tristrontium silicate [P4/ncc], H_i by the study of a defect in DD-RSH-CAM (with r²SCAN's lattice and size correction) => DD-RSH-CAM donor transition level below the conduction band minimum 2.09 eV, defect acceptor level above the VBM (DD-RSH-CAM) 5.29 eV, deepest defect level from the nearest band edge (DD-RSH-CAM) 2.09 eV, formation energy of interstitial H⁺ with the Fermi level at the valence band maximum (DD-RSH-CAM, H2 gas reference) -3.43 eV
Zn2SnSiN4 [Pmn21], N vacancy by the study of a defect in DD-RSH-CAM (on r²SCAN's structures) => DD-RSH-CAM donor transition level below the conduction band minimum 0.04 eV, DD-RSH-CAM depth of the deepest anion vacancy defect level, measured from the nearer of the VBM and CBM 0.46 eV